## LaCoP (space group I4_1md, #109)
PBEsol+DMFT results
electronic heat capacity coefficient γ: 11.928 mJ/(mol K²)

## TiPtAu (space group I4mm, #107)
PBEsol+DMFT results
electronic heat capacity coefficient γ: 3.687 mJ/(mol K²)

## Ni2CuGa (space group P4/mmm, #123)
PBEsol+DMFT results
electronic heat capacity coefficient γ: 2.700 mJ/(mol K²)

## Ta4ZrFe5 (space group P4/mmm, #123), at 6 GPa
PBEsol+DMFT results
electronic heat capacity coefficient γ: 72.08 mJ/(mol K²)